Simulation summary

La2YScSb4 (P2/m); r2SCAN+rVV10; E_above_hull 27 meV/atom; atomisation energy per atom 4.89 eV per atom; density of states at the Fermi level 0.11 per eV per atom; bare electronic specific heat coefficient γ 2.08 mJ/(mol K²); volumetric mass density 6.02 g/cc; ΔEf with SOC -1.370 eV per atom
Al2VCl8 (C2/c); r2SCAN+U+rVV10; vibrational contribution to the entropy at 50 K 48 J/(mol K); vibrational contribution to the entropy at 100 K 129 J/(mol K); vibrational contribution to the entropy at 200 K 257 J/(mol K); vibrational contribution to the entropy at 298 K 350 J/(mol K); vibrational contribution to the entropy at 600 K 529 J/(mol K); vibrational contribution to the entropy at 1000 K 667 J/(mol K)
tetragonal Sr2Au3Ga4Sn (#115); DFT (r2SCAN); E_above_hull 9 meV/atom; atomisation energy per atom 3.44 eV per atom; density of states at the Fermi level 0.37 per eV per atom; bare electronic specific heat coefficient γ 8.6 mJ/(mol K²); volumetric mass density 8.77 g/cc; ΔEf with SOC -0.609 eV per atom
orthorhombic PtSi2 (#58); DFT (r2SCAN); vibrational contribution to the entropy at 50 K 6.6 J/(mol K); vibrational contribution to the entropy at 100 K 22.8 J/(mol K); vibrational contribution to the entropy at 200 K 55.2 J/(mol K); vibrational contribution to the entropy at 298 K 79.8 J/(mol K); vibrational contribution to the entropy at 600 K 128.7 J/(mol K); vibrational contribution to the entropy at 1000 K 166.2 J/(mol K)
amorphous Ge3Sb2Te6; r2SCAN+rVV10 (remark: a learned potential made the glass); phonon contribution to the entropy at 300 K 5.74 k_B per atom; zero-point vibrational energy 19.3 meV/atom
MgCaO2 (Pmmn); DFT-PBEsol; lowest optical phonon frequency at Γ (imaginary shown as negative) 114.9 cm⁻¹; mean linear expansion coefficient α at 300 K 12.79 ppm/K; average Grüneisen parameter at 300 K 1.748; heat capacity at constant pressure (300 K) 82.32 J/(mol K); entropy S at T = 298.15 K 72.44 J/(mol K)
tetragonal Ru2CoAl2 (#139), (001) surface, film 14.0 angstroms in thickness; PBEsol+DMFT; Sommerfeld parameter γ 60.10 mJ/(mol K²)
tetragonal Nb5WMn4 (#123); DFT (r2SCAN); atomisation energy per atom 5.26 eV per atom; density of states at the Fermi level 0.54 per eV per atom; bare electronic specific heat coefficient γ 12.7 mJ/(mol K²); volumetric mass density 9.74 g/cc; ΔEf with SOC 0.047 eV per atom